Within r2SCAN, Li5ScPd6 (Cmmm) is found to have a distance to the convex hull of 0.0 meV/atom, an E_coh per atom of 3.58 eV atom⁻¹, a D(EF) of 0.21 per eV per atom, a band-structure Sommerfeld coefficient γ_band of 6.0 mJ/(mol K²) and a density ρ of 7.19 g/cm³.

Within r2SCAN, orthorhombic Hf3Ni (Cmcm) is found to have a distance to the convex hull of 15 meV/atom, an E_coh per atom of 6.17 eV atom⁻¹, a D(EF) of 1.10 per eV per atom, a band-structure Sommerfeld coefficient γ_band of 10.36 mJ/(mol K²), a density ρ of 12.87 g/cm³ and a formation energy with SOC of -0.240 eV atom⁻¹.

cubic LiLa12Co6 (Im-3) was studied in PBEsol+DMFT at 600 K with a fixed double counting, where its magnetic-ion PDOS normalized to the total DOS at the poorer DMFT gap edge (0 when the gap is absent or determined by a wide band) equals 0.00 % and its electronic heat capacity coefficient by DMFT equals 66 mJ/(mol K²).

monoclinic NbAsSe5 (P2_1/m) was studied in r2SCAN+rVV10, where its distance to the convex hull equals 28 meV/atom, its E_coh per atom equals 3.82 eV atom⁻¹, its D(EF) equals 0.28 per eV per atom, its band-structure Sommerfeld coefficient γ_band equals 4.62 mJ/(mol K²) and its density ρ equals 5.83 g/cm³.

Within r2SCAN, hexagonal Hf5Sn4 (P6_3/mcm) is found to have a constant-volume heat capacity (Cv, 50 K) of 94.5 J/(mol K), a constant-volume heat capacity (Cv, 100 K) of 171.0 J/(mol K), a constant-volume heat capacity (Cv, 200 K) of 208.8 J/(mol K), a constant-volume heat capacity (Cv, 298 K) of 216.9 J/(mol K), a constant-volume heat capacity (Cv, 600 K) of 222.3 J/(mol K) and a constant-volume heat capacity (Cv, 1000 K) of 224.1 J/(mol K).

orthorhombic VWCN (Pmn2_1) was studied in PBEsol+DMFT, where its electronic specific heat coefficient equals 1.224 mJ/(mol K²).

Within PBEsol+DMFT, tetragonal HfCo2Cu (P4/mmm) is found to have an electronic specific heat coefficient of 30.528 mJ/(mol K²).

Within r2SCAN+rVV10, amorphous Si10As5Te50S35 (remark: a learned potential made the glass; the alloy has partly unmixed) is found to have a S_vib(300 K) of 4.88 k_B per atom and a ZPVE of 32.2 meV/atom.

Mn2CoNi2PtAl2 (P-4m2) was studied in r2SCAN, where its distance to the convex hull equals 6 meV/atom, its E_coh per atom equals 4.77 eV atom⁻¹, its D(EF) equals 0.26 per eV per atom, its band-structure Sommerfeld coefficient γ_band equals 4.88 mJ/(mol K²), its density ρ equals 8.78 g/cm³ and its formation energy with SOC equals -0.598 eV atom⁻¹.

Within r2SCAN, tetragonal ZrTi4Co5 (P4/mmm) is found to have a distance to the convex hull of 17 meV/atom, an E_coh per atom of 5.18 eV atom⁻¹, a D(EF) of 0.55 per eV per atom, a band-structure Sommerfeld coefficient γ_band of 13.0 mJ/(mol K²) and a density ρ of 6.88 g/cm³.

Within r2SCAN+rVV10, monoclinic Cs5Mn2S6 (C2/c) is found to have a distance to the convex hull of 68 meV/atom, an E_coh per atom of 3.45 eV atom⁻¹, a D(EF) of 0.64 per eV per atom, a band-structure Sommerfeld coefficient γ_band of 19.5 mJ/(mol K²) and a density ρ of 3.70 g/cm³.

Y3SnS2 (P-3m1) was studied in r2SCAN, where its distance to the convex hull equals 86 meV/atom, its E_coh per atom equals 5.33 eV atom⁻¹, its D(EF) equals 0.60 per eV per atom, its band-structure Sommerfeld coefficient γ_band equals 8.46 mJ/(mol K²), its density ρ equals 5.22 g/cm³ and its formation energy with SOC equals -1.744 eV atom⁻¹.

Within r2SCAN, monoclinic KGd(SO4)2·H2O (P2_1/c) is found to have a phonon contribution to the entropy (T = 50 K) of 33 J/(mol K), a phonon contribution to the entropy (T = 100 K) of 96 J/(mol K), a phonon contribution to the entropy (T = 200 K) of 204 J/(mol K), a phonon contribution to the entropy (T = 298 K) of 290 J/(mol K), a phonon contribution to the entropy (T = 600 K) of 482 J/(mol K) and a phonon contribution to the entropy (T = 1000 K) of 646 J/(mol K).

Within r2SCAN+rVV10, orthorhombic Ag2MnSiSe4 (Pmn2_1) is found to have a constant-volume heat capacity (Cv, 50 K) of 80.8 J/(mol K), a constant-volume heat capacity (Cv, 100 K) of 134.4 J/(mol K), a constant-volume heat capacity (Cv, 200 K) of 174.4 J/(mol K), a constant-volume heat capacity (Cv, 298 K) of 186.4 J/(mol K), a constant-volume heat capacity (Cv, 600 K) of 196.0 J/(mol K) and a constant-volume heat capacity (Cv, 1000 K) of 198.4 J/(mol K).

Within PBEsol+DMFT, monoclinic VPtS3Se (Pm) (in the unit cell of SnPtS3Se) is found to have an electronic specific heat coefficient of 32.796 mJ/(mol K²).

3R-Nb2CS2 (+0.8% [11-20] uniaxial strain) was studied in PBEsol+DMFT, where its electronic specific heat coefficient equals 3.910 mJ/(mol K²).